Computed values

Ge1 O3 Tc1 (R-3) by r²SCAN -> calculated VBM–CBM gap 1.4 eV
Ga1 Ni1 O3 (P63/mmc), +1% biaxial (11-20) strain at constant perpendicular cell length by HSE (remark: doubtful) -> calculated VBM–CBM gap 1.4 eV
C8H8O4W (Aea2) by HSE -> calculated VBM–CBM gap 4.1 eV
Cl6 In1 Sn1 V1 (P312) by HSE -> calculated VBM–CBM gap 1.7 eV
Na2Ca2F7 (P-4m2) by HSE -> calculated VBM–CBM gap 1.8 eV
Ir1 Si3 Y2 (Fmmm) by r²SCAN -> calculated VBM–CBM gap 0.0 eV
Al3 Cs1 F12 Rb2 (R-3m) by r²SCAN -> calculated VBM–CBM gap 7.4 eV
B12 C2 Si1 (Cm) by HSE -> calculated VBM–CBM gap 1.8 eV